Simulation summary

We ran r2SCAN on B1 Mg1 O3 Rb1 [#12] and found that its volume of the conventional unit cell (Z = 4) is 375.1 Å³ and its volume per atom is 15.63 Å³.

We ran r2SCAN on Ag1 Al1 Ga2 Sr1 [#119] and found that its volume of the conventional unit cell is 211.5 Å³ and its number of atoms in the cell is 10.